HfTiC2 [R-3m], dilute Ni solute
functional: r2SCAN
heat of solution of Ni: 1.42 eV
heat of solution of Ni at saturation: 1.70 eV
change of volume by one atom of Ni: 8.6 Å³